Simulation summary

a-Si:H (66 at.% Si and 34 at.% H, ρ = 2.218 g/cm³) / r²SCAN with HSE06's shift (remark: a learned potential made the glass; this method failed a lab check: refractive index) / refractive index at 633 nm: 3.688
a-Si-La-Ca-Li-O (cation ratio Si:La:Ca:Li = 69:12:10:9) / r²SCAN with HSE06's shift (remark: a learned potential made the glass) / refractive index at 633 nm: 1.598
a-Sn₂₁.₁Zn₁₃.₁Ga₄.₂O₆₁.₆ / r²SCAN with HSE06's shift (remark: a learned potential made the glass) / refractive index at 633 nm: 2.057